First-principles data

| formula | symmetry | theory | result |
|---|---|---|---|
| YCuTh2O5Se | P4/nmm | r2SCAN | volume of the conventional unit cell 307.6 Å³; number of formula units Z 2 |
| Co₂YLaGe₄ | Amm2 | r2SCAN | volume of the conventional unit cell 295.0 Å³; number of formula units Z 2 |
| Tl4TiO4 | I-4 | HSE06 | unit-cell volume 442.6 Å³; number of atoms in the cell 18 |
| gallium(III) nitride | - | PW91 | cell volume (4 atoms) 48.43 Å³; volume per atom 12.11 Å³ |
| Y₂AsO₂ | I4/mmm | LDA | cell volume V 172.0 Å³; number of formula units Z 2; volume per atom 17.20 Å³ |
| Ti8C3N2 | C2/m | PBEsol | cell volume V (26 atoms) 306.0 Å³; volume per atom 11.77 Å³ |
| HfAuIn | I4/mmm | PBEsol | unit cell volume (Z = 4) 255.7 Å³ |
| MoK₃Se₄ | I4̄3m | r2SCAN | volume of the unit cell (Z = 2) 508.0 Å³; volume per atom 31.75 Å³ |